[r2SCAN+rVV10] R3m ZrCl2(0001) on Fd-3m Si(111): shortest nearest-neighbour distance across the interface = 3.43 Å
[r2SCAN+rVV10] P41212 SiO2(001) on Fm-3m PbF2(111): shortest nearest-neighbour distance across the interface = 1.60 Å
[r2SCAN+rVV10] Fm-3m NiSi2(110)/Ia-3 Gd2O3(110): shortest nearest-neighbour distance across the interface = 1.72 Å, interface dipole = 2.80 eV
[r2SCAN+rVV10] P63/mmc Ru(10-10)/Fm-3m LiF(100): shortest nearest-neighbour distance across the interface = 2.42 Å, interface dipole = 1.76 eV
[r2SCAN+rVV10] C2/m CoGe(001)/Pca21 CoAsS(010): shortest nearest-neighbour distance across the interface = 2.16 Å
[r2SCAN+rVV10] Pm-3m CuAu3(111)/R-3m Sb2Te3(0001): shortest nearest-neighbour distance across the interface = 2.73 Å, interface dipole = 0.720 eV
[r2SCAN+rVV10] R-3c PrAlO3(01-12)/P42/nmc HfO2(100): shortest nearest-neighbour distance across the interface = 1.98 Å
[r2SCAN+rVV10] Cmcm SrSn(111)/R-3 BaSnF6(11-20), coincidence cell 3: shortest nearest-neighbour distance across the interface = 2.38 Å, interface dipole = -0.235 eV
[r2SCAN+rVV10] P4/mmm MnGa(110) on Fd-3m C(110), fit 2: shortest nearest-neighbour distance across the interface = 1.96 Å
[r2SCAN+rVV10] Ia-3 In2O3(100) on I4/mmm Rb2CaH4(001): shortest nearest-neighbour distance across the interface = 1.81 Å
[r2SCAN+rVV10] Fm-3m HoAs(100) on P31c Ge3N4(10-10): shortest nearest-neighbour distance across the interface = 2.21 Å, interface dipole = -0.71 eV
[r2SCAN+rVV10] Pnma Co2Si(100)/P42/nmc ZrO2(001): shortest nearest-neighbour distance across the interface = 1.84 Å, interface dipole = -0.41 eV
[r2SCAN+rVV10] I4/mcm Zr2Ni(110)/Pa-3 PdSb2(111): shortest nearest-neighbour distance across the interface = 2.65 Å, CPD = -1.01 eV
[r2SCAN+rVV10] Fm-3m Al(110)/R-3m RbSmO2(10-14), coincidence cell 3: shortest nearest-neighbour distance across the interface = 1.81 Å, interface dipole = 3.32 eV
[r2SCAN+rVV10] P213 RhSi(110)/P-4m2 AlInP2(112) [zincblende (110)]: shortest nearest-neighbour distance across the interface = 2.21 Å, interface dipole = 0.45 eV
[r2SCAN+rVV10] Fm-3m Al(111)/P42/mnm MgF2(100): shortest nearest-neighbour distance across the interface = 2.19 Å, interface dipole = 0.00 eV